1. Li<sub>2</sub>Na<sub>3</sub>F<sub>5</sub> (R-3m, No. 166): PET-MAD-S 1.6 (machine-learned potential) unit cell volume (hexagonal axes) 314.9 Å³, number of formula units Z 3, volume per atom 10.50 Å³
2. NbTaZr<sub>2</sub>N<sub>4</sub> (Pmm2, No. 25): rVV10 unit cell volume 93.40 Å³, number of formula units Z 1, volume per atom 11.68 Å³
3. TaHfC<sub>2</sub> (R3m, No. 160): PET-OMAD-S (machine-learned potential) unit cell volume (hexagonal axes) 175.8 Å³, number of atoms in the cell 12
4. Zn<sub>2</sub>Rh<sub>4</sub>Sr<sub>3</sub> (C2/m, No. 12): PBEsol unit cell volume 391.1 Å³, number of formula units Z 2, volume per atom 21.73 Å³
5. CuC<sub>4</sub>N<sub>3</sub> (Ima2, No. 46): r2SCAN+D3(BJ) (remark: doubtful: it relaxed to a cell whose proportions differ from the given one's by over 8%) unit cell volume (32 atoms) 433.8 Å³
6. orthorhombic Fe<sub>3</sub>B: r²SCAN unit cell volume 159.8 Å³, number of atoms in the cell 16
7. In<sub>4</sub>Pt<sub>5</sub>Sc<sub>2</sub> (P3m1, No. 156): r²SCAN unit cell volume 412.5 Å³, number of formula units Z 2
8. TiMoC2 (R-3m): r²SCAN unit cell volume (hexagonal axes) 122.0 Å³, number of formula units Z 3, volume per atom 10.17 Å³
9. ZnSn<sub>2</sub>F<sub>6</sub> (Immm, No. 71): LDA unit cell volume 248.5 Å³, number of atoms in the cell 18, volume per atom 13.81 Å³
10. Ca<sub>2</sub>TlCs<sub>2</sub>F<sub>7</sub> (I4/mmm, No. 139): r²SCAN unit cell volume (24 atoms) 474.2 Å³, volume per atom 19.76 Å³
11. AlFeMn (I4mm, No. 107): r²SCAN unit cell volume 79.68 Å³, number of formula units Z 2
12. SiGe7 (P-43m): SevenNet-l3i5 (machine-learned potential) unit cell volume 186.3 Å³, number of formula units Z 1, volume per atom 23.28 Å³
13. OsBaF<sub>6</sub> (R-3m, No. 166): r2SCAN+D3(BJ)-ATM unit cell volume (hexagonal axes) 351.6 Å³, number of atoms in the cell 24
14. CsRbInCl3 (C2/m): r2SCAN+rVV10 unit cell volume (24 atoms) 866.6 Å³
15. MgHgZn3S3Te2 (Cm): HSE06 unit cell volume (20 atoms) 500.5 Å³
16. VKO<sub>2</sub> (P4<sub>1</sub>2<sub>1</sub>2, No. 92): r²SCAN unit cell volume (16 atoms) 257.6 Å³
17. Tm2CdS4 (Fd-3m): LAK unit cell volume (Z = 8) 1412 Å³, volume per atom 25.22 Å³
18. GaCu<sub>2</sub>Ca (R-3m, No. 166): PBEsol unit cell volume (hexagonal axes, Z = 3) 222.0 Å³, volume per atom 18.50 Å³
19. cubic double perovskite TaPb<sub>2</sub>ScO<sub>6</sub>: PBEsol unit cell volume 533.3 Å³, number of atoms in the cell 40
20. WZr<sub>2</sub>Si<sub>2</sub> (P4/mbm, No. 127): r²SCAN unit cell volume 170.3 Å³, number of atoms in the cell 10, volume per atom 17.03 Å³
21. Au<sub>2</sub>Pd<sub>3</sub>Pt (P4/mmm, No. 123): r²SCAN unit cell volume (6 atoms) 94.79 Å³
22. D019 Al<sub>3</sub>Y (P6<sub>3</sub>/mmc, No. 194): rVV10 unit cell volume 157.6 Å³, number of formula units Z 2
23. LaTiSnO6 (I-4): LDA+U unit cell volume (18 atoms) 239.6 Å³
24. MoVNb<sub>6</sub> (I4/mmm, No. 139): r²SCAN unit cell volume (Z = 2) 275.5 Å³